InSbSe (#6) | r²SCAN+rVV10 | elastic modulus c11 44.4 GPa | elastic modulus c12 17.7 GPa | elastic modulus c13 8.1 GPa | elastic modulus c22 68.6 GPa | elastic modulus c23 10.1 GPa | elastic modulus c33 27.8 GPa
ordered CaBr0.5Cl1.5 (#12) | DFT-HSE06 | calculated minimum direct energy gap 6.46 eV | calculated E_gap with SO coupling 6.28 eV